- hexagonal CrCuO2 [#194], (11-20) surface, CrCuO2-terminated, with CrCuO2 beneath: r2SCAN+U bulk CBM minus lowest unoccupied surface-state energy 0.76 eV, direction-averaged surface stress (tensile positive) 0.4 N/m
- monoclinic BMn2O4 [#14], (1 2 -1) surface, O-terminated, with O, O and 2 O beneath: r2SCAN+U bulk CBM minus lowest unoccupied surface-state energy 0.23 eV, direction-averaged surface stress (tensile positive) 2.4 N/m